First-principles data

formula & symmetry & theory & remark & net magnetic moment [μB per formula unit] \\
\hline
CoNi2Zn & I4/mmm & SOGGA & - & 2.37 \\
KYbSiS4 & P21 & MS2 & - & 1.00 \\
MgGa2Se2S2 & R-3m & r2SCAN+rVV10 & - & 0.00 \\
inverse Heusler Mn2FeGa & F-43m & PBEsol+SOC & doubtful; another spin order may be lower & 1.06 \\
ZnNbF6 & Cmmm & DFT-r2SCAN & - & 0.00 \\
NbZnGa2 & I4/mmm & DFT-r2SCAN & - & 0.00 \\
FeO & Immm & r2SCAN+U & the magnetic order is undecided & 0.00 \\
LaNbO4 & I41/amd & DFT-r2SCAN & - & 0.00 \\